Computed values

SnAg3Ba (space group I4mm, #107), Cd(Ag) (5-fold site), on 1 of 15 sublattice sites | PET-OMat-S (machine-learned potential) | substitution energy: -0.1 eV
Al6Fe (space group Cmcm, #63), Zn(Al) (site 2 of 3), on 1 of 24 sublattice sites | r²SCAN | substitution energy: 0.0 eV
CaSnN2 (space group I-42d), O substituting for N, 1 in 16 | MACE-MPA-0+D3(BJ) (machine-learned potential) | substitution energy: -2.2 eV
InPdPtCa (space group F-43m, #216), Cd(Ca), on 1 of 8 sublattice sites | r²SCAN | substitution energy: 0.8 eV
Ba3SiO5 (space group I4/mcm, #140), Au(Si), on 1 of 4 sublattice sites | r2SCAN-L (remark: doubtful: it includes the strain energy of another functional's geometry) | substitution energy: 10.7 eV
BiZr6Sb (space group Pm-3, #200), Ag(Bi), on 1 of 4 sublattice sites | LDA (remark: doubtful: it includes the strain energy of another functional's geometry) | substitution energy: 0.8 eV
D019 Ti3Sn (space group P63/mmc), Al substituting for Sn, 1 in 6 | LDA (remark: doubtful: it includes the strain energy of another functional's geometry) | substitution energy: 0.3 eV
Ca3SiO (space group Imma, #74), C(O), on 1 of 6 sublattice sites | r2SCAN+D3(BJ)-ATM | substitution energy: 8.4 eV
RhMoZr2 (space group P4/mmm, #123), Pb(Mo), on 1 of 8 sublattice sites | MACE-MPA-0 (machine-learned potential) | substitution energy: 0.3 eV
Ag2CaBaAs2 (space group P-3m1, #164), Pb(Ag), on 1 of 8 sublattice sites | r2SCAN+rVV10 (remark: doubtful: it includes the strain energy of another functional's geometry) | substitution energy: 1.5 eV
AgRhMg4 (space group P4/mmm, #123), Zn(Ag), on 1 of 4 sublattice sites | SCAN (remark: doubtful: it includes the strain energy of another functional's geometry) | substitution energy: 0.4 eV
bowieite (Rh2S3), P(S) (site 1 of 2), on 1 of 24 sublattice sites | HSE06 (remark: doubtful: it includes the strain energy of another functional's geometry) | substitution energy: 0.8 eV
trigonal Ge4Sb2Te7, Cl(Te) (site 4 of 4), on 1 of 28 sublattice sites | r2SCAN+rVV10 (remark: doubtful) | substitution energy: -0.3 eV
FePt3 (space group P4/mmm), Ag substituting for Pt (site 1 of 2), 1 in 24 | HSE06 (remark: doubtful: it includes the strain energy of another functional's geometry) | substitution energy: 0.9 eV
InRhZrMg (space group F-43m, #216), Hf(Zr), on 1 of 16 sublattice sites | PBEsol | substitution energy: 0.2 eV
InAg3 (space group C2/m, #12), Cd(In), on 1 of 8 sublattice sites | r2SCAN+SOC (remark: doubtful: it includes the strain energy of another functional's geometry) | substitution energy: 0.0 eV